Simulation summary

At the r²SCAN+rVV10 level, amorphous Te₆₂As₃₈ shows a mass per unit volume of 5.448 g/cm3, a Young's modulus (Y) of 19.862 GPa, an average coordination number of 2.503, a mean bond length of 2.685 Å and a per-atom formation energy of 0.121 eV/atom. At the r²SCAN+rVV10 level, amorphous Al₀.₇₃Si₀.₂₇O₀.₇₇N₀.₅₈ (remark: a learned potential made the glass) shows a mass per unit volume of 3.025 g/cm3, a Young's modulus (Y) of 176.835 GPa, an average number of nearest neighbors per cation of 4.222, a mean bond length of 1.809 Å and a per-atom formation energy of -2.267 eV/atom.